Calculated properties

BaNiF4 (barium nickel tetrafluoride) [Cmc2_1]; PBEsol+U (remark: other calculations of this phase find no net moment); magnetic moment: 2.00 μB/formula unit
Li3Ge4Br11 [P-1]; r²SCAN+rVV10; total spin moment: 0.00 μB per formula unit